Simulation summary

r²SCAN+rVV10 predicts that GaZnAgTe3 (P-4, tetragonal) has a total spin moment per formula unit of 0.00 μB.

HSE predicts that SrMn2Ge2 (Fmmm) (remark: another spin order may be lower) has a magnetic moment of 8.50 μB/formula unit.

r²SCAN gives Mo3Hf4K2Si3O24 (C2, monoclinic) a M_tot per f.u. of 0.00 Bohr magnetons.

r²SCAN+U predicts that Mn2GeRuO6 (R3, rhombohedral) has a magnetic moment of 8.0 μB/formula unit.

r²SCAN predicts that Cu2MoO4 (C2/c) has a total spin moment of 0.00 μB/formula unit.

PBE+U gives LaAgCrO4 (P4/nmm) (remark: another spin order may be lower) a total spin moment of 2.00 μB/formula unit.

GGA-PBEsol gives Co3CeB2 (P6/mmm, hexagonal) a total magnetic moment of 0.00 μB/formula unit.

GGA-PBEsol gives Na3Sm2B3O9 (Ima2, orthorhombic) (remark: 4f moments left out) a magnetic moment of 0.00 μB per formula unit.

GGA-PBE gives CrNa2O2F (P6_3mc, hexagonal) a net moment of 0.00 μB/formula unit.

HSE gives GeNb2O6 (Pbcn, orthorhombic) a net moment per formula unit of 0.00 μB.

r²SCAN+rVV10 gives Hf6CuBi6S19Cl5 (P2_1/m, monoclinic) a net magnetic moment of 0.00 μB/formula unit.

r²SCAN gives RuAsTe (P21/c) a total magnetic moment of 0.00 μB per formula unit.